Computed values

We ran r2SCAN on Al9Co4Sc11 [Cmmm] and found that its conventional cell volume (48 atoms) is 859.7 Å³.

When CdN2Si [P-6m2] is calculated with PBE+D3(BJ), the conventional cell volume is 57.56 Å³, the number of atoms in the cell is 4 and the volume per atom is 14.39 Å³.

We ran PET-OMAD-S (machine-learned potential) on AlSi3Ti2 [Amm2] and found that its conventional cell volume is 171.2 Å³ and its number of atoms in the cell is 12.

We ran PBE+U on Ba5Fe2O10Ru [I4/mmm] and found that its conventional cell volume (Z = 2) is 596.5 Å³.